DFT results

At the r²SCAN+D3(BJ)-ATM level, rhombohedral NaBaCaAgBr6 (R3) shows a one-third of the trace of the high-frequency dielectric tensor of 3.137, an orientationally averaged refractive index in the long-wavelength limit of 1.771 and a refractive index difference ne − no of -0.003. At the r²SCAN+rVV10 level, monoclinic CsAcTiS4 (P2_1/m) shows a theoretical Eg of 2.6 eV. At the DFT (r2SCAN) level, rhombohedral La3Co2Ni7 (R-3m) shows a number of 3d electrons per nickel atom in filled states of 8.8 and a band center ε_3d − EF of occupied Ni states of -1.97 eV. According to hybrid DFT (HSE06), N substituting for O (N_O) in triclinic NaPO3 (P-1) (site 2i at 0.13 0.91 0.24) (remark: further charges may be stable) has a (0/-) CTL above the VBM of 2.48 eV and a (0/-) CTL below the CBM of 4.72 eV. At the r²SCAN+rVV10 level, Na3Ho2SbSe6 (C2/m) (remark: 4f levels left out) shows an energy above the convex hull of 8 meV per atom, a density of 5.51 g cm⁻³ and a DFT+SOC formation energy of -1.565 eV per atom. At the DFT (r2SCAN) level, monoclinic BaSr8Au4 (C2/m) shows a density of states at the Fermi level with spin-orbit coupling of 0.70 per eV per atom. At the r²SCAN+rVV10 level, hexagonal LiBaP (P6_3/mmc) (at 600 K) shows a median mean free path of heat carriers of 24 nm, a median phonon group velocity (heat-carrying modes) of 2.5 km/s and a median relaxation time of heat-carrying phonons of 8.2 ps. At the DFT (r2SCAN) level, cubic BaPdGe (P2_13) shows an interband contribution to ε2 at 3 eV of 11 and an interband contribution to ε2 at 5 eV of 5.0. At the DFT (r2SCAN) level, Mg and Na on each other's sites in NaMgAs (P4/nmm) (charge: 0) shows an antisite pair formation energy (nearby sites) of 1.54 eV. At the DFT (r2SCAN) level, rhombohedral La3Ni8Ag (R3m) shows a theoretical Eg of 0.0 eV. At the PBEsol+DMFT level, triclinic C4H24Cl2N8NiO8Te4 (P-1) shows a theoretical Eg of 0.0 eV. According to r²SCAN+rVV10, cubic Ag3NbTe4 (P-43m) (at 600 K) has a κ_lat of 1.1 W m-1 K-1, a κ_lat without phonon-isotope scattering of 1.1 W m-1 K-1, a lattice thermal conductivity at a grain size of 100 nm of 0.72 W m-1 K-1, a lattice thermal diffusivity (D_lat) of 0.88 mm²/s, a CV per unit volume of 1.29 MJ/(m³ K) and a heat-capacity-weighted mean anharmonic linewidth relative to frequency (%) of 6.0.